When Be4Te3Se in P-4m2 (at 300 K) is calculated with r²SCAN, the frequency below which heat is carried (50%) is 75 cm-1 and the frequency below which heat is carried (90%) is 127 cm-1.
We ran B3PW91 on B$_2$PAs in P-4m2, tetragonal and found that its calculated band gap is 2.34 eV.
We ran r²SCAN on Eu$_2$V$_2$O$_7$ in C2/m, monoclinic and found that its volume is 15.6 Å³ per atom.
We ran r²SCAN on La$_3$Ru$_2$Sn$_3$ in Cmcm, orthorhombic and found that its volume is 26.4 Å³ per atom.
We ran rSCAN on Pt2S2SeTe in P21/m (remark: doubtful: the gap is so narrow that the bands may be crossed or inverted) and found that its calculated smallest direct gap is 0.599 eV.
When CoPtSbO$_6$ in P4$_2$nm, tetragonal is calculated with HSE, the sizes of the largest moments within atomic spheres (Co) is 3.12 μB and the sizes of the largest moments within atomic spheres (O) is 0.10 μB.
We ran r2SCAN+rVV10 on Au$_2$HfTe$_3$ in C2/m, monoclinic and found that its electrons per atom (filled shells, Au 5d) is 9.7, its band centre from the valence band top (filled shells, Au 5d) is -4.65 eV, its electrons per atom (filled shells, Hf 5d) is 2.9, its band centre from the valence band top (filled shells, Hf 5d) is -3.15 eV, its electrons per atom (filled shells, Te 5s) is 1.8 and its band centre from the valence band top (filled shells, Te 5s) is -11.69 eV.
We ran r²SCAN on Na$_3$Y$_2$NpS$_6$ in C2/m, monoclinic and found that its energy above hull is 2 meV/atom, its cohesive energy is 4.87 eV/atom, its density is 4.04 g/cm³ and its formation energy with spin-orbit coupling is -2.055 eV/atom.
We ran r2SCAN+U on K$_3$NiNp$_2$O$_9$ in P3m1, trigonal and found that its volume is 14.1 Å³ per atom.
When SrPd$_3$Ag$_2$ in P6/mmm, hexagonal is calculated with r²SCAN, the formation energy is -0.37 eV per atom.
We ran r²SCAN on the 237Np Mössbauer spectrum of Cs2KNpCl6 in R-3m and found that its isomer shift against NpAl2 (Np) is 29 mm/s.
We ran optB88-vdW on a Bi substitutional on Sn (BiSn) (next to 1 Ge and 3 Sn) in Sn$_5$Ge$_7$ in P3, trigonal (1 out of 15) and found that its density of states within about 0.4 eV of the Fermi level is 0.209 states/eV per atom.
When Hf$_3$Mo$_2$Ag in P4/mmm, tetragonal is calculated with r²SCAN, the reflectance (450 nm) is 45 %, the reflectance (550 nm) is 40 %, the reflectance (633 nm) is 52 % and the reflectance (650 nm) is 54 %.
We ran r²SCAN on BeAg2SiS4 in I-4 (remark: without LO-TO splitting) and found that its highest zone-center phonon is 522 cm⁻¹.
We ran r²SCAN on Co$_2$Pd$_2$AsP in P4mm, tetragonal and found that its volume is 13.1 Å³ per atom.
We ran HSE06 + spin-orbit coupling on p-type conduction in Mg$_4$ZnSe$_5$ in R3m, rhombohedral and found that its Seebeck coefficient at 300 K (doping 1e+18 per cm³) is 456 μV/K, its Seebeck coefficient at 300 K (doping 1e+19 per cm³) is 260 μV/K, its Seebeck coefficient at 300 K (doping 1e+20 per cm³) is 102 μV/K and its Seebeck coefficient at 300 K (doping 1e+21 per cm³) is 39 μV/K.
When Zr$_3$Ti$_3$SiAs$_2$ in P-62m, hexagonal is calculated with r²SCAN, the states at the Fermi level per eV per atom of its element (Zr 4d) is 0.39, the states at the Fermi level per eV per atom of its element (Ti 3d) is 0.49, the states at the Fermi level per eV per atom of its element (Si 3p) is 0.041, the states at the Fermi level per eV per atom of its element (As 4s) is 0.002 and the states at the Fermi level per eV per atom of its element (As 4p) is 0.034.
When Li$_2$Ga in Cmcm, orthorhombic is calculated with r²SCAN, the unscreened plasma energy of free electrons is 5.45 eV, the least unscreened plasma energy over polarisations is 4.55 eV, the lowest plasmon is 12.36 eV, the sunlight absorbed by an opaque piece is 46 %, the daylight through a 10 nm film is 30 % and the width of hyperbolic range is 0.00 eV.
When Ca vacancy in CaZnO2 in Pna21 is calculated with r2SCAN with HSE06 band edges, the zero phonon line (electron capture at charge -1) is 2.09 eV, the relaxation energy (electron capture at charge -1) is 0.83 eV, the mean phonon energy (electron capture at charge -1) is 53 meV, the lower bound on the Huang Rhys factor (electron capture at charge -1) is 15.7, the classical barrier to nonradiative capture (electron capture at charge -1) is 0.47 eV and the emission peak if radiative (electron capture at charge -1) is 1.26 eV.
When Al vacancy in AlTaO4 in C2/m is calculated with r2SCAN with HSE06 band edges (remark: further charges may be stable), the transition level above valence band (+1/-1) is 1.65 eV, the transition level below conduction band (+1/-1) is 4.10 eV, the transition level above valence band (-2/-3) is 2.58 eV and the transition level below conduction band (-2/-3) is 3.17 eV.
When C10H18CoN2O8 in P21/c is calculated with r2SCAN+rVV10, the effective density of valence states at 300 K is 6.6e+20 per cm³, the distance to the next valence band of its spin is 0.00 eV and the distance to the valence top of the other spin is 0.25 eV.
When C$_4$H$_5$BrN$_2$O in P-1, triclinic (1 GPa) is calculated with HSE06+D3(BJ), the calculated band gap is 5.04 eV.
When a Si substitutional on Al (SiAl) in InAlP$_2$ in P-4m2, tetragonal (under the most favorable growth conditions for the defect) is calculated with r2SCAN with HSE06 band edges (remark: further charges may be stable), the formation energy with Fermi level in mid gap is 0.28 eV.
We ran r2SCAN+rVV10 on MgB$_2$O$_4$ in Pbcn, orthorhombic and found that its formation energy is -2.73 eV per atom.
We ran r²SCAN on BaMg2(PO4)2 in P-3 and found that its volume is 15.3 Å³ per atom.
We ran r²SCAN on AgRhF5 in C2/c and found that its other spins edge below the valence band top is 0.28 eV and its other spins edge above the conduction band bottom is 0.81 eV.
When a Si substitutional on As (SiAs) in BaZn$_2$(AsO$_4$)$_2$ in P2$_1$/c, monoclinic (crystallographic site 4e, x/a = 0.06, y/b = 0.09, z/c = 0.74) is calculated with r2SCAN with HSE06 band edges (remark: further charges may be stable), the emission width at 300 K (electron capture at charge 0) is 0.72 eV.
When Rb$_2$Ca$_2$AsP in P4mm, tetragonal is calculated with r2SCAN+rVV10, the field gradient Vzz (Ca) is 2.27 ×10²¹ V/m², the field gradient's asymmetry (Ca) is 0.36, the quadrupole coupling size (Ca) is 2.24 MHz, the highest NQR line (Ca) is 0.473 MHz, the field gradient Vzz (As) is 3.43 ×10²¹ V/m² and the field gradient's asymmetry (As) is 0.00.
We ran HSE on ZnAgAsO$_4$ in Cmcm, orthorhombic and found that its lowest optical phonon at the zone centre (negative if imaginary) is -62.61 cm⁻¹.
We ran r2SCAN + spin-orbit coupling on electrons in Ba2La2ZnW2O12 in R-3 (remark: The electrons are so heavy that they may hop rather than move in bands, which the calculation assumes) and found that its Seebeck coefficient at 300 K (doping 1e+18 per cm³) is -749 μV/K, its Seebeck coefficient at 300 K (doping 1e+19 per cm³) is -551 μV/K, its Seebeck coefficient at 300 K (doping 1e+20 per cm³) is -352 μV/K and its Seebeck coefficient at 300 K (doping 1e+21 per cm³) is -154 μV/K.
We ran SOGGA on CaPtZn$_3$ in Cmcm, orthorhombic (remark: doubtful: it includes the strain energy of another functional's geometry) and found that its formation energy is -0.39 eV per atom.
We ran r²SCAN on Ba2NbO(PO4)2F in P21 and found that its static dielectric constant is 9.7.